DFT results

Formula	Space group	Theory	Thermoelectric power of the undoped crystal at 900 K [μV K⁻¹]
MgCd4Se5	R3m	HSE06 + spin-orbit coupling	-735